Simulation summary

We ran PBEsol+DMFT on Ti2Ag (space group I4/mmm) and found that its γ is 4.848 mJ/(mol K²).
When Co2Pt2Cu3 (space group C2/m) is calculated with PBEsol+DMFT, the γ is 128.24 mJ/(mol K²).
When Sr2AuCoSi2 (space group P-4m2) is calculated with PBEsol+DMFT (remark: not the ground state), the γ is 23.394 mJ/(mol K²).
We ran PBEsol+DMFT on Ru6Al2GaB6 (space group C2/m) and found that its γ is 12.29 mJ/(mol K²).
When TiIr2Ge (space group Fm-3m) (on the lattice of FeIr2Ge) is calculated with PBEsol+DMFT, the γ is 16.384 mJ/(mol K²).
We ran PBEsol+DMFT on Lu2ZnNi2 (space group Immm) and found that its γ is 6.965 mJ/(mol K²).
We ran PBEsol+DMFT on RhNi (space group I41/amd) and found that its γ is 10.708 mJ/(mol K²).
We ran PBEsol+DMFT on Pt2Ni2GeSi (space group P4mm) and found that its γ is 1.710 mJ/(mol K²).
We ran PBEsol+DMFT on a (110)-oriented TiAl8 surface (space group I4/mmm) (film 12.2 angstroms in thickness) and found that its γ is 10.773 mJ/(mol K²).
We ran PBEsol+DMFT on NiCo4Pd (space group P3m1) and found that its γ is 92.16 mJ/(mol K²).
We ran PBEsol+DMFT on C14 TaCo2 (space group P63/mmc) and found that its γ is 12.540 mJ/(mol K²).
We ran PBEsol+DMFT on NbVCo10 (space group C2/m) and found that its γ is 96.90 mJ/(mol K²).